First-principles data

At the GW (G0W0@r2SCAN) level, AgCd$_{2}$InSe$_{4}$ (I$\bar{4}$2m) shows a quasiparticle weight at valence top of 0.75 and a quasiparticle weight at conduction bottom of 0.79.

According to HSE06, Fr2MoAgBr6 (Fm-3m) has a lattice constant a of 11.05 Å, a density of 5.557 g/cm³ and a mean distance to the nearest neighbour of 2.904 Å.

According to HSE06, K2UMoO6 (I4/mmm) has a sizes of the largest moments within atomic spheres (Mo) of 1.00 μB.

According to r2SCAN, hole self-trapping in strontium metasilicate (SrSiO$_{3}$) (P$\bar{1}$) has a trapping energy of 0.95 eV, a level above valence band of 2.27 eV and a distortion energy of 1.32 eV.

At the TM level, ZrIr$_{2}$SiGe (I4mm) (on the lattice of ZrNi2SiGe) shows a density of states within about 0.4 eV of the Fermi level of 0.320 states/eV per atom.

According to HSE06, an As atom occupying an O site in a-Si$_{33.33}$O$_{66.67}$ (at.%) (mean over sites) (remark: this method failed its lab check; a learned potential made the glass; HSE06 spreads holes too much in silica) has an effective correlation energy U (charge 0) of 2.36 eV.

At the HSE06 level, Ca$_{4}$CrN$_{4}$ (Pnma) shows a computed band gap of 2.4 eV.

At the HSE06 level, a (010)-oriented surface of Ba$_{2}$AlS$_{4}$ (P$\bar{1}$) (outermost layer Ba, subsurface Ba and 3 S, from the bulk band edges) shows a surface electron affinity of 2.0 eV.

According to HSE06, Pb2Cd2SSe3 (Cm) (at 3 GPa) has a longest distance from S to its first shell of neighbours of 2.960 Å and a change in volume of -4.333 %.

At the r2SCAN level, NiPd$_{5}$Hg$_{4}$ (P4/mmm) (remark: the magnetic order is undecided) shows a magnetic moment of 0.1 μB/atom.

According to r2SCAN, the (20-23) surface of Sc2CSb (P63/mmc) has a surface energy of 1.2 J/m2.

At the r2SCAN level, RhPb$_{2}$ (I4/mcm) shows a bulk modulus of 92 GPa.

According to r2SCAN, La$_{3}$InAl (Cmcm) has a resistivity times mean free path along worst axis of 77.4 ×10⁻¹⁶ Ω m².

At the r2SCAN+U level, ZnMn2SnO6 (R3) (at 300 K) shows a frequency below which heat is carried in 100 nm grains (50%) of 81 cm-1 and a frequency below which heat is carried in 100 nm grains (90%) of 186 cm-1.

According to r2SCAN+U, Rb$_{3}$SrNp$_{2}$O$_{9}$ (P3m1) has a volume of 17 Å³/atom.

According to r2SCAN+U+rVV10, KCoRhCl$_{6}$ (C2) has a hole mass (at 9° from a) of 4.4 m_e, a hole mass (along b) of 6.1 m_e and a hole mass (at 9° from the normal to the ab plane) of 7.5 m_e.

At the r2SCAN+U level, clinopyroxene CaMnGe$_{2}$O$_{6}$ shows a shear modulus of 47.1 GPa, a Young's modulus of 122 GPa, a Poisson ratio of 0.30, a density of 4.49 g/cm³, a hydrostatic bulk modulus of 96.4 GPa and a universal anisotropy index of 0.61.

According to r2SCAN+rVV10, Rb$_{3}$PaSe$_{4}$ (Cmmm) has a formation energy of -1.5 eV/atom.

According to r2SCAN with HSE06 band edges, Cd on Ag's site in AgCuCdSiS4 (I-4) (in the growth that favours it most) has a formation energy with Fermi level in mid gap of 0.47 eV.

At the r2SCAN+rVV10 level, C$_{24}$H$_{34}$Cl$_{2}$N$_{4}$NiO$_{4}$P$_{2}$S$_{4}$ (P$\bar{1}$) shows a mean Bader basin volume (S) of 32.8 Å³ and a mean Bader basin volume (Cl) of 32.6 Å³.

According to HSE06, the (001) surface of GaVO4 (C2/m) (12.4 Å film) has a computed smallest direct gap of 3.737 eV.

According to r2SCAN, Mg3NpN4 (I4/mmm) has a magnetic moment of 0.0 μB/atom.

According to HSE06, a S interstitial in ordered Cd$_{0.5}$Zn$_{0.5}$S (Pna2$_{1}$) has a transition level above valence band (+2/+1) of 0.48 eV, a transition level below conduction band (+2/+1) of 2.21 eV, a transition level above valence band (+1/0) of 0.61 eV and a transition level below conduction band (+1/0) of 2.08 eV.

At the r2SCAN level, a (100)-oriented surface of Ni$_{5}$Sb$_{2}$ (C2/m) (outermost layer half a layer of Ni, subsurface NiSb, NiSb, 2 Ni and 2 Ni) shows a tensile surface stress averaged over directions of 2.1 N/m.